Calculated properties

## Zr4RhCu (Cmmm)
HSE06 results
calculated band gap: 0.0 eV

## PdAgCuO4 (Imma), +0.5% biaxial strain in the (001) plane
r²SCAN results
calculated band gap: 0.0 eV

## RbAgBr3 (I4/m), +3% uniaxial strain along [100]
MS-PBEl results
calculated band gap: 0.0 eV

## Bi1 O2 Sc1 (#2)
r²SCAN+rVV10 results
calculated band gap: 0.1 eV